Simulation summary

With MACE-MPA-0 (machine-learned potential), we obtain for Mn2GaSi (Cmmm) a unit cell volume of 99.70 Å³ and a number of formula units Z of 2.
Calculations on Cu<sub>5</sub>MgO<sub>8</sub> (I-4m2, no. 119) with r²SCAN+U yield a unit cell volume of 282.0 Å³ and a number of atoms in the cell of 28.
Calculations on B2 HfPt (Pm-3m) with r2SCAN yield a unit cell volume (2 atoms) of 36.26 Å³.
Calculations on BiMg<sub>16</sub>Si<sub>7</sub>O<sub>31</sub>F (R3m, no. 160) with r²SCAN0 yield a unit cell volume (hexagonal axes) of 1614 Å³ and a number of atoms in the cell of 168.